First-principles data

With DFT-r2SCAN, we obtain for TlAs [#11] a formation energy of 0.0 eV/atom.

With DFT-r2SCAN, we obtain for KRu2Cl6 [#162] a formation energy of -1.0 eV/atom.

With DFT-r2SCAN, we obtain for Ra2CaSi [P4/nmm] a formation energy of -0.3 eV/atom.

With DFT-PBE, we obtain for Sc4In3Ga [I4/mmm] a formation energy of -0.5 eV/atom.

With DFT-r2SCAN, we obtain for lead fluoride [#189] a formation energy of -2.5 eV/atom. In experiments on PbF2 (phase not stated), the formation enthalpy is -664 kJ/mol (298 K).

Calculations on m-lanthanum niobate with DFT-r2SCAN yield a formation energy of -3.4 eV/atom.

With r2SCAN+rVV10, we obtain for CsCoP [#129] a formation energy of -0.5 eV/atom.

Calculations on RbCo2F6 [#74] with r2SCAN+U yield a formation energy of -2.5 eV/atom.

Calculations on HfTi2ZnB4 [#47] with DFT-r2SCAN yield a formation energy of -0.9 eV/atom.

With DFT (LDA), we obtain for Al4PN3 [R3m] (remark: doubtful: it includes the strain energy of another functional's geometry) a formation energy of -1.2 eV/atom.

With SevenNet-l3i5 (machine-learned potential), we obtain for AlB4N4P [Cm] (remark: doubtful: it includes the strain energy of another functional's geometry) a formation energy of -0.7 eV/atom.

With r2SCAN+rVV10, we obtain for SrPbMnO4 [#12] a formation energy of -2.2 eV/atom.